At the DFT-PBEsol level, Hf3Ta3W2C8 (P2/m) shows a conventional cell volume (Z = 1) of 178.4 Å³.
At the DFT (LDA) level, MoWS4 (P-6m2) shows a unit cell volume of 102.0 Å³ and a number of formula units Z of 1.
At the DFT-r2SCAN level, Sr2RuH4 (I4/mmm) shows a cell volume (Z = 2) of 210.3 Å³.
According to DFT-PBEsol, In2GaAlN4 (Amm2) has a cell volume of 208.7 Å³ and a number of atoms in the cell of 16.
According to DFT-PBEsol, CoNi2Cu (I4/mmm) has a cell volume of 84.76 Å³, a number of formula units Z of 2 and a volume per atom of 10.59 Å³.
At the r2SCAN0+SOC level, Ga7P3Bi2Sb2 (R3m) shows a conventional cell volume (hexagonal axes, 42 atoms) of 1065 Å³.
According to r2SCAN+rVV10, ZnFeSb (P4/nmm) (remark: doubtful: a missing or small moment may come from starting with too little spin, or none) has a cell volume V of 96.42 Å³ and a number of atoms in the cell of 6.
According to DFT-PBEsol, Mg2GeSnO6 (R3) has a conventional cell volume (hexagonal axes, 30 atoms) of 316.1 Å³.
At the SevenNet-0 (machine-learned potential) level, stannite-type Cu2ZnSiTe4 shows a conventional cell volume of 436.6 Å³ and a number of atoms in the cell of 16.
At the DFT-r2SCAN level, Tc3Rh (Pmm2) shows a volume of the conventional unit cell (Z = 1) of 56.00 Å³.
At the PBE+D3(BJ) level, ordered W0.25Mo0.75S2 (Imm2) shows a cell volume (24 atoms) of 415.3 Å³.
At the r2SCAN+rVV10 level, NdFeTe3 (Cmcm) shows a cell volume V (Z = 4) of 532.6 Å³.
According to vdW-DF-cx, TlLuSe2 (P6_3/mmc) has a unit-cell volume (8 atoms) of 216.2 Å³ and a volume per atom of 27.03 Å³.
According to PET-OMat-S (machine-learned potential), ZnMn2Te4 (Fd-3m) has a unit-cell volume (Z = 8) of 1526 Å³.
At the DFT-r2SCAN level, CaGe3Sb3Te (P4/mmm) shows a unit cell volume (8 atoms) of 215.9 Å³ and a volume per atom of 26.99 Å³.
At the DFT-HSE06 level, TiBAsO6 (C2) shows a cell volume (Z = 4) of 398.9 Å³ and a volume per atom of 11.08 Å³.
At the DFT-PBEsol level, C14 NbCo2 (P6_3/mmc) shows a cell volume of 146.4 Å³, a number of atoms in the cell of 12 and a volume per atom of 12.20 Å³.
According to SevenNet-l3i5 (machine-learned potential), FeCoSi4 (R-3m) has a unit cell volume (hexagonal axes) of 232.0 Å³ and a number of formula units Z of 3.
According to r2SCAN+U, Li2HfWO6 (R3) has a unit-cell volume (hexagonal axes) of 318.6 Å³, a number of formula units Z of 3 and a volume per atom of 10.62 Å³.
At the DFT-PBEsol level, Ca4SeO3 (Pm-3m) shows a unit cell volume of 137.1 Å³ and a number of formula units Z of 1.
According to DFT-r2SCAN, Sn4Se3Te (Pmmm) has a volume of the unit cell of 228.2 Å³ and a number of atoms in the cell of 8.
According to DFT-PBE, Ag2GaAlO4 (P-3m1) has a cell volume (8 atoms) of 95.47 Å³.
According to BEEF-vdW, 1T-niobium ditelluride has a unit cell volume (Z = 1) of 84.97 Å³.
At the DFT-PBEsol level, FrCsKNbO4 (I-4) shows a unit cell volume of 374.4 Å³, a number of formula units Z of 2 and a volume per atom of 23.40 Å³.
At the r2SCAN+rVV10 level, ordered Mg0.8Cd0.2S (P3m1) shows a unit cell volume of 460.2 Å³ and a number of atoms in the cell of 20.
At the PET-OMAD-S (machine-learned potential) level, calcium carbide-I shows a unit cell volume of 92.48 Å³ and a number of formula units Z of 2.
According to SOGGA, K2AcLaO4 (P2/m) has a conventional cell volume (8 atoms) of 150.9 Å³.
At the DFT-PBE level, Ni2PAs (Amm2) shows a cell volume V of 109.6 Å³, a number of formula units Z of 2 and a volume per atom of 13.70 Å³.
According to DFT (LDA), Cd4HgTe5 (Imm2) has a volume of the unit cell of 672.6 Å³ and a number of atoms in the cell of 20.
At the r2SCAN+SOC level, HfTiIr4Ga2 (Cmmm) shows a conventional cell volume (16 atoms) of 239.1 Å³.
At the SevenNet-l3i5 (machine-learned potential) level, Zr3GeO8 (P4/mmm) shows a conventional cell volume of 131.1 Å³ and a number of formula units Z of 1.
According to r2SCAN+D3(BJ), Sb6STe8 (Cm) has a conventional cell volume of 958.6 Å³ and a number of formula units Z of 2.